Computed values

crystal, system, functional, energy of a vacancy of O with the RPA's correction [eV]
orthorhombic perovskite calcium zirconate, neutral O vacancy, r2SCAN with the RPA's correction, 7.27